Computed values

Compound & Space group & Method & Remark & Result \\
\hline
SiTe$_3$ & P2$_1$/c, No. 14 & r2SCAN+rVV10 & - & conventional cell volume (Z = 4) 548.5 Å³ \\
Y$_2$O$_3$ (yttrium oxide) & R$\bar{3}$c, No. 167 & DFT (PBE) & - & conventional cell volume (hexagonal axes, 30 atoms) 443.4 Å³ \\
NbInEuBaO$_6$ & F$\bar{4}$3m, No. 216 & r2SCAN meta-GGA & - & conventional cell volume 558.8 Å³; number of formula units Z 4; volume per atom 13.97 Å³ \\
Fe$_3$P (triiron phosphide) & I$\bar{4}$, No. 82 & HSEsol & - & conventional cell volume 370.6 Å³; number of formula units Z 8; volume per atom 11.58 Å³ \\
Al$_2$BiLaO$_6$ & R3, No. 146 & r2SCAN meta-GGA & - & conventional cell volume (hexagonal axes, 30 atoms) 328.2 Å³; volume per atom 10.94 Å³ \\
Si$_2$OI$_6$ & R$\bar{3}$, No. 148 & r2SCAN meta-GGA & - & conventional cell volume (hexagonal axes) 1299 Å³; number of atoms in the cell 27; volume per atom 48.12 Å³ \\
GaHfNi$_2$ & Fm$\bar{3}$m, No. 225 & PBE+D3 & - & conventional cell volume (Z = 4) 218.6 Å³ \\
La2Cu7Ga3 & P2/m & r2SCAN meta-GGA & - & conventional cell volume 196.3 Å³; number of formula units Z 1 \\
InAs (indium arsenide) & Immm, No. 71 & r2SCAN meta-GGA & - & conventional cell volume 91.88 Å³; number of formula units Z 2 \\
Zr2HgAl & I4/mmm & DFT (PBEsol) & - & conventional cell volume (Z = 2) 156.6 Å³; volume per atom 19.58 Å³ \\
Zr$_2$Mg$_3$Cs$_2$S$_8$ & P$\bar{1}$, No. 2 & r2SCAN+rVV10 & - & conventional cell volume 408.3 Å³; number of atoms in the cell 15 \\
Pt$_4$CrV & C2/m, No. 12 & DFT (PBE) & not the ground state & conventional cell volume 175.4 Å³; number of atoms in the cell 12; volume per atom 14.61 Å³ \\
Na2Cu2TiTe4 & C2/m & BEEF-vdW & - & conventional cell volume 457.3 Å³; number of atoms in the cell 18 \\
SnCu$_4$Mn & F$\bar{4}$3m, No. 216 & r2SCAN meta-GGA & - & conventional cell volume (24 atoms) 332.2 Å³ \\
B2 IrY & Pm$\bar{3}$m, No. 221 & HSE06 hybrid DFT & - & conventional cell volume 39.64 Å³; number of formula units Z 1 \\
GeSi7 & Pmm2 & DFT (PBEsol) & - & conventional cell volume 162.7 Å³; number of formula units Z 1 \\
C49O & R3m & HSE06 hybrid DFT & - & conventional cell volume (hexagonal axes, Z = 3) 844.5 Å³ \\
TcY$_8$Si$_7$O$_{28}$ & Cm, No. 8 & r2SCAN0 & - & conventional cell volume 1149 Å³; number of atoms in the cell 88 \\
YAlN2 & P3m1 & SevenNet-l3i5+D3(BJ) (machine-learned potential) & - & conventional cell volume (Z = 1) 56.85 Å³ \\
Ga$_5$Ba$_4$LiSe$_{12}$ & P$\bar{4}$2$_1$c, No. 114 & DFT (PBEsol) & - & conventional cell volume (Z = 2) 1191 Å³ \\
Pb$_6$Sn$_3$Si$_5$ & R3m, No. 160 & DFT (PBEsol) & - & conventional cell volume (hexagonal axes) 1316 Å³; number of formula units Z 3 \\
W$_2$NbS$_6$ & Cm, No. 8 & rev-vdW-DF2 & - & conventional cell volume 327.4 Å³; number of atoms in the cell 18 \\
As$_2$Se$_3$ (arsenic triselenide) & C2/m, No. 12 & r2SCAN+D4 & - & conventional cell volume (Z = 8) 983.2 Å³ \\
Nb$_2$W & P$\bar{1}$, No. 2 & r2SCAN meta-GGA & - & conventional cell volume (6 atoms) 102.9 Å³ \\
Al$_3$Cu & Pmmn, No. 59 & DFT (PBEsol) & - & conventional cell volume 117.4 Å³; number of atoms in the cell 8 \\
Pt$_5$Rh$_2$ & C2/m, No. 12 & PET-MAD-S 1.6 (machine-learned potential) & - & conventional cell volume 208.8 Å³; number of formula units Z 2 \\
In$_2$CuAgS$_4$ & Pc, No. 7 & r2SCAN meta-GGA & - & conventional cell volume (Z = 2) 365.8 Å³ \\
delafossite AgInO2 & R-3m & PET-OMat-S (machine-learned potential) & - & conventional cell volume (hexagonal axes, 12 atoms) 184.6 Å³ \\
CuRbH$_2$F$_8$ & C2/m, No. 12 & r2SCAN meta-GGA & - & conventional cell volume (24 atoms) 336.5 Å³ \\
Na2AuH5 & I4mm & r2SCAN meta-GGA & - & conventional cell volume (Z = 2) 196.6 Å³; volume per atom 12.29 Å³ \\
NiCo$_3$Sr$_6$O$_{12}$ & P1, No. 1 & PBE+U & - & conventional cell volume 289.1 Å³; number of formula units Z 1 \\
InP (indium phosphide) & - & DFT (PBE) & - & conventional cell volume (8 atoms) 211.6 Å³; volume per atom 26.45 Å³ \\